DFT results

Ti3Te4Se2 (P3m1, trigonal) by r²SCAN+rVV10 → Se 4p PDOS per atom integrated over occupied states 4.5, normalized first moment of the occupied Se 4p projected density of states about EF -3.44 eV
La8P3S5 (R-3m) by r²SCAN+rVV10 → K0 83 GPa
SrLaCu10 (Pmmm, orthorhombic) by DFT (r2SCAN) → heat of formation -0.09 eV per atom
MnFe6P4 (P-6m2, hexagonal) by DFT (r2SCAN) → EFG Vzz (Mn) -0.11 ×10²¹ V/m², EFG asymmetry parameter η at the Mn site 0.00, size of the Mn NMR quadrupolar coupling CQ 0.911 MHz, highest Mn NQR frequency 0.273 MHz
cubic silicon (111)/orthorhombic SrCaGe (100) by r²SCAN+rVV10 with HSE06 band edges → conduction band offset (Si relative to SrCaGe) 0.08 eV
Ag2ThCl6 (Pnnm, orthorhombic) by r²SCAN+rVV10 → hull distance 51 meV/atom, E_coh 3.97 eV per atom, density 4.57 g/cm3, spin-orbit-corrected formation energy per atom -1.683 eV per atom
La2O2Te (lanthanum oxytelluride) (I4/mmm, tetragonal), tellurium antisite on the oxygen site (TeO) by r²SCAN with HSE06 band edges → number of unpaired electrons in the +2 charge state 0.00, number of unpaired electrons in the +1 charge state 1, number of unpaired electrons in the 0 charge state 0.00
Y6PdBi2 (P-62m, hexagonal) by r²SCAN+rVV10 → total spin magnetic moment with spin-orbit coupling 4.58 μB per formula unit
ordered Mg0.25Zn0.75S0.25Se0.75 (P3m1, trigonal) by PBEsol+D3(BJ) (remark: doubtful: it includes the strain energy of another functional's geometry) → heat of formation -0.78 eV per atom
GaAl3N4 (Cm), N on Ga's site, in the growth that favours it most by r²SCAN with HSE06 band edges → defect formation energy at the valence band maximum (q = +2) 5.65 eV, defect formation energy at the valence band maximum (q = +1) 6.69 eV, defect formation energy at the valence band maximum (q = 0) 8.98 eV, defect formation energy at the valence band maximum (q = -1) 11.56 eV, defect formation energy at the valence band maximum (q = -2) 15.15 eV, defect formation energy at the valence band maximum (q = -3) 19.15 eV
Li2PbO2 (P-1, triclinic) by DFT (r2SCAN) → V/N 13.6 Å3/atom
orthorhombic nickel germanide, uniaxially strained by -2% along [001] by DFT (r2SCAN) → wavenumber of the lowest-lying optical phonon at the Brillouin zone centre (negative if imaginary) 106.2 cm-1
La3Ga3Si2 (Cmcm, orthorhombic) by DFT (r2SCAN) → La 5d PDOS per atom integrated over occupied states 2.2, normalized first moment of the occupied La 5d projected density of states about EF -2.00 eV, La 4f PDOS per atom integrated over occupied states 0.1, normalized first moment of the occupied La 4f projected density of states about EF -1.75 eV, Ga 4s PDOS per atom integrated over occupied states 1.1, normalized first moment of the occupied Ga 4s projected density of states about EF -6.81 eV
cubic germanium (110)/cubic silicon (110), lattice match 3 by r²SCAN+rVV10 → valence band offset (Ge relative to Si) 0.75 eV; vs lab value: the interface of Si with Ge: valence band offset 0.21 eV (in size, capacitance-voltage)
Be12Fe (I4/mmm), Cu substituting for Fe, 1 in 4 by DFT-PBEsol → lattice constant a 7.137 Å, lattice parameter c 4.072 Å, doped-site bond distance d_avg, averaged over the 20 nearest neighbours 2.633 Å, change in average atomic volume 1.077 %
Li2Ag3PuO6 (C2/m, monoclinic), T = 300 K by DFT (r2SCAN) → cutoff frequency for 50% of the phonon heat transport in 100 nm grains 56 cm-1, cutoff frequency for 90% of the phonon heat transport in 100 nm grains 158 cm-1
Mg4NiAu2 (R-3m, rhombohedral) by DFT (r2SCAN) → K0 78 GPa
Ta2GaC MAX phase, -2.4% equibiaxial strain in (0001) by DFT-PBEsol → wavenumber of the lowest-lying optical phonon at the Brillouin zone centre (negative if imaginary) 62.08 cm-1
LaAgZn (C2/m, monoclinic) by DFT (r2SCAN) (remark: metallic, and in good metals electrons carry most of the heat) → ratio of bulk to shear moduli (K/G) 3.81, longitudinal sound velocity 3.24 km/s, transverse speed of sound 1.43 km/s, mean sound speed 1.61 km/s, Debye temp. 168 K, glass limit of κ_lat 0.42 W/(m K)
Cu2CdGeTe2S2 (C2, monoclinic), T = 300 K by DFT (r2SCAN) → median mean free path of heat-carrying phonons 120 nm, κ-weighted median phonon speed 2.1 km/s, median heat-carrier lifetime 48 ps
La4Ni2InGe4 (C2/m, monoclinic) by DFT (r2SCAN) → elastic tensor component C11 136 GPa, elastic tensor component C12 65.8 GPa, elastic tensor component C13 29.7 GPa, elastic tensor component C22 137 GPa, elastic tensor component C23 53.0 GPa, elastic tensor component C33 133 GPa
Tl2Cu2GeTe4 (Fmm2), neutral Tl-on-Te antisite (site 2 of 2), 36-atom cell by SOGGA → calculated HOMO-LUMO energy gap ΔEHL 0.000 eV
Ni4Zn5Ga (C2/m, monoclinic) by DFT (r2SCAN) → heat of formation -0.21 eV per atom
LaNiRh2Ga4 (R-3m, rhombohedral) by DFT (r2SCAN) → N(EF) 0.45 per eV per atom
TlNiVBr6 (C2, monoclinic) by r²SCAN+U+rVV10 → shortest V–Br distance 2.52 Å, shortest Ni–Br distance 2.55 Å, shortest Tl–Br distance 3.22 Å
ordered Hf0.5Ti0.5PdSn (Pm, monoclinic) by DFT (r2SCAN) → average Bader volume per Hf atom 15.2 Å³, average Bader volume per Ti atom 11.9 Å³, average Bader volume per Pd atom 23.2 Å³, average Bader volume per Sn atom 24.3 Å³
Mg2Ga2Se2S3 (P-3m1, trigonal) by r²SCAN+rVV10 → average Bader charge of Mg 1.71 e, average Bader charge of Ga 1.15 e, average Bader charge of Se -0.74 e, average Bader charge of S -1.42 e
FeAsO2Cl (P21/m, monoclinic) by r²SCAN+U → magnetic moment per atom 0.00 μB/atom
LaRuIrAs2 (I-4m2, tetragonal) by r²SCAN+SOC → electronic DOS in a window of about ±0.4 eV centered on the Fermi energy 0.499 states/eV per atom
K2CaMnI6 (R-3, rhombohedral) by r²SCAN+U+rVV10 → modulus of the Mn atomic spin moment with SO coupling 4.63 Bohr magnetons
SrZn3Si (I4mm, tetragonal) by hybrid DFT (HSE06) → heat of formation -0.29 eV per atom
BaGaB4O8(OH)·H2O (C2/c, monoclinic) by r²SCAN shifted to the HSE06 gap → refractive index at 589 nm for light polarized along c 1.58, refractive index n along [010] at λ = 589 nm 1.60, refractive index at 589 nm normal to the bc plane 1.64